DFT results

Within r²SCAN, Na4In3AlS8 (R-3m) is found to have an energy above hull of 26 meV/atom, a cohesive energy of 3.58 eV/atom and a density of 3.69 g/cm³. Within r2SCAN+rVV10, cubic Rb<sub>2</sub>BiCuBr<sub>6</sub> (rubidium bismuth copper bromide) (#225) is found to have an energy above hull of 39 meV/atom, a cohesive energy of 2.93 eV/atom, a density of 4.76 g/cm³ and a formation energy with spin-orbit coupling of -1.171 eV/atom. tetragonal Sr<sub>2</sub>BiCoO<sub>6</sub> (strontium bismuth cobalt oxide) (#87) was studied in r2SCAN+U, where its energy above hull equals 36 meV/atom, its density equals 6.80 g/cm³ and its formation energy with spin-orbit coupling equals -1.961 eV/atom. Within r2SCAN+rVV10, monoclinic C<sub>11</sub>H<sub>18</sub>N<sub>4</sub>S<sub>3</sub> (#4) is found to have an energy above hull of 173 meV/atom, a cohesive energy of 4.39 eV/atom and a density of 1.48 g/cm³. KNaLiI3 (P21/m) was studied in r2SCAN+rVV10, where its energy above hull equals 25 meV/atom, its cohesive energy equals 2.83 eV/atom, its density equals 3.45 g/cm³ and its formation energy with spin-orbit coupling equals -1.471 eV/atom. Within r2SCAN+rVV10, orthorhombic N<sub>2</sub>O (laughing gas) (#62) is found to have an energy above hull of 194 meV/atom, a cohesive energy of 4.09 eV/atom and a density of 1.68 g/cm³. Experimentally, N2O (solid, Pa-3) has a density of 1.605 g/cm³ (78 K). Within r²SCAN, orthorhombic ScVIr<sub>2</sub>Sb<sub>2</sub> (scandium vanadium iridium antimonide) (#31) is found to have an energy above hull of 0.0 meV/atom, a cohesive energy of 5.47 eV/atom, a density of 10.24 g/cm³ and a formation energy with spin-orbit coupling of -0.785 eV/atom. Within r2SCAN+rVV10, orthorhombic YAlSe<sub>3</sub> (yttrium aluminum selenide) (#40) is found to have an energy above hull of 35 meV/atom, a cohesive energy of 4.80 eV/atom and a density of 4.06 g/cm³. Within r2SCAN+rVV10, trigonal ordered Cd<sub>0.5</sub>Zn<sub>0.5</sub>Se (#156) is found to have an energy above hull of 29 meV/atom, a cohesive energy of 2.85 eV/atom and a density of 5.50 g/cm³. monoclinic Sr<sub>3</sub>I<sub>5</sub>Br (#10) was studied in r2SCAN+rVV10, where its energy above hull equals 50 meV/atom, its cohesive energy equals 3.60 eV/atom, its density equals 4.00 g/cm³ and its formation energy with spin-orbit coupling equals -1.967 eV/atom. Within r2SCAN+rVV10, Sr8As5Cl (I-4) is found to have an energy above hull of 0.0 meV/atom, a cohesive energy of 3.86 eV/atom and a density of 4.42 g/cm³. Within r²SCAN, rhombohedral Cs<sub>2</sub>TlIn<sub>3</sub>F<sub>12</sub> (cesium thallium indium fluoride) (#166) is found to have an energy above hull of 15 meV/atom, a cohesive energy of 3.98 eV/atom, a density of 4.95 g/cm³ and a formation energy with spin-orbit coupling of -2.787 eV/atom. Within r²SCAN, monoclinic AgZr(BO<sub>3</sub>)<sub>2</sub> (#15) is found to have an energy above hull of 94 meV/atom, a cohesive energy of 6.16 eV/atom and a density of 4.75 g/cm³. orthorhombic CuCoZrS<sub>4</sub> (copper cobalt zirconium sulfide) (#74) was studied in r²SCAN, where its energy above hull equals 71 meV/atom, its cohesive energy equals 4.69 eV/atom and its density equals 4.54 g/cm³. Tl3La2TmS6 (C2/m) was studied in r2SCAN+rVV10 (remark: 4f levels left out), where its energy above hull equals 19 meV/atom, its density equals 6.30 g/cm³ and its formation energy with spin-orbit coupling equals -1.695 eV/atom. Na2NiBr4 (Cmmm) was studied in r2SCAN+U+rVV10, where its energy above hull equals 41 meV/atom and its density equals 3.76 g/cm³. Within r2SCAN+rVV10, Rb2RhS2 (Immm) is found to have an energy above hull of 19 meV/atom, a cohesive energy of 3.69 eV/atom and a density of 4.36 g/cm³. K2MgPuO6 (Fm-3m) was studied in r²SCAN, where its energy above hull equals 99 meV/atom, its cohesive energy equals 4.60 eV/atom, its density equals 5.42 g/cm³ and its formation energy with spin-orbit coupling equals -2.310 eV/atom. monoclinic RbAgMnCl<sub>5</sub> (rubidium silver manganese chloride) (#15) was studied in r2SCAN+U+rVV10, where its energy above hull equals 77 meV/atom and its density equals 3.19 g/cm³. Within r²SCAN, rhombohedral La<sub>6</sub>RhO<sub>12</sub> (lanthanum rhodium oxide) (#148) is found to have an energy above hull of 45 meV/atom, a cohesive energy of 6.39 eV/atom and a density of 6.18 g/cm³. Cs2RbTlF4 (P2/m) was studied in r²SCAN, where its energy above hull equals 26 meV/atom, its cohesive energy equals 3.56 eV/atom, its density equals 5.37 g/cm³ and its formation energy with spin-orbit coupling equals -2.571 eV/atom. Within r2SCAN+U, orthorhombic ZnNiTiO(PO<sub>4</sub>)<sub>2</sub> (#62) is found to have an energy above hull of 44 meV/atom and a density of 3.84 g/cm³. monoclinic Ca<sub>3</sub>In<sub>2</sub>P<sub>4</sub> (calcium indium phosphide) (#15) was studied in r²SCAN, where its energy above hull equals 44 meV/atom, its cohesive energy equals 3.70 eV/atom and its density equals 3.48 g/cm³. orthorhombic CsKHfO<sub>3</sub> (cesium potassium hafnium oxide) (#63) was studied in r²SCAN, where its energy above hull equals 0.0 meV/atom, its cohesive energy equals 5.46 eV/atom, its density equals 5.53 g/cm³ and its formation energy with spin-orbit coupling equals -2.723 eV/atom. monoclinic BaSr<sub>2</sub>MgCl<sub>8</sub> (barium strontium magnesium chloride) (#10) was studied in r2SCAN+rVV10, where its energy above hull equals 102 meV/atom, its cohesive energy equals 4.22 eV/atom and its density equals 2.87 g/cm³. orthorhombic Mg<sub>2</sub>GaNbN<sub>4</sub> (magnesium gallium niobium nitride) (#31) was studied in r²SCAN, where its energy above hull equals 60 meV/atom, its cohesive energy equals 5.02 eV/atom and its density equals 4.39 g/cm³. tetragonal Ca<sub>4</sub>SnTe<sub>5</sub> (calcium tin telluride) (#139) was studied in r2SCAN+rVV10, where its energy above hull equals 9 meV/atom, its cohesive energy equals 4.07 eV/atom, its density equals 4.75 g/cm³ and its formation energy with spin-orbit coupling equals -1.578 eV/atom. Within r2SCAN+rVV10, C10H11NOS (P-1) is found to have an energy above hull of 152 meV/atom, a cohesive energy of 4.87 eV/atom and a density of 1.52 g/cm³. AgCdCl6 (P-1) was studied in r2SCAN+rVV10, where its energy above hull equals 36 meV/atom, its cohesive energy equals 2.31 eV/atom and its density equals 3.32 g/cm³. monoclinic C<sub>3</sub>H<sub>6</sub>BiN<sub>9</sub>O (#14) was studied in r2SCAN+rVV10, where its energy above hull equals 388 meV/atom, its cohesive energy equals 4.20 eV/atom, its density equals 2.92 g/cm³ and its formation energy with spin-orbit coupling equals 0.112 eV/atom. Within r²SCAN, monoclinic Sr<sub>3</sub>TiNb<sub>4</sub>O<sub>15</sub> (strontium titanium niobium oxide) (#7) is found to have an energy above hull of 39 meV/atom, a cohesive energy of 6.57 eV/atom and a density of 4.96 g/cm³. KTlMo2O8 (P-3m1) was studied in r²SCAN, where its energy above hull equals 22 meV/atom, its cohesive energy equals 4.95 eV/atom, its density equals 4.23 g/cm³ and its formation energy with spin-orbit coupling equals -1.866 eV/atom.